Computed values

orthorhombic Li₂HgSnS₂Te₂ (Fmm2, No. 42) was studied in DFT-HSE06, where its onset energy of strong light absorption (abs. coeff. 10/μm) equals 2.660 eV, its reflectivity R(λ = 589 nm) equals 24.06 %, its n(589 nm) equals 2.908, its imaginary part of the refractive index at 589 nm equals 0.213, its n(193 nm) equals 2.192 and its imaginary part of the refractive index at 193 nm equals 1.522.